DFT results

| formula | space group | method | result |
|---|---|---|---|
| Pr2USe5 | Pnma, No. 62 | r²SCAN+rVV10 | highest spin magnetic moment μ_spin in any atom-centred sphere with 4f moments left out 1.95 Bohr magnetons; mean spin splitting ⟨ΔEs⟩ of the filled bands (topmost 1 eV) 0.009 eV; avg. spin splitting (CBM to CBM + 1 eV) 0.006 eV; stabilization energy of the best altermagnetic state over the best competing magnetic state 0.3 meV per magnetic atom |
| Er3FeSi3 | C2/m, No. 12 | r2SCAN | highest spin magnetic moment μ_spin in any atom-centred sphere with 4f moments left out 2.27 Bohr magnetons |
| Ba5Ho8Mn4O21 | I4/m, No. 87 | r²SCAN+U | highest spin magnetic moment μ_spin in any atom-centred sphere with 4f moments left out 3.96 Bohr magnetons; stabilization energy of the best altermagnetic state over the best competing magnetic state -0.8 meV per magnetic atom |